First-principles data

With PBEsol+DMFT, we obtain for the (11-20) surface of TiVMo2N4 (space group P3m1) (4.2 Å film) a γ of 10.504 mJ/(mol K²).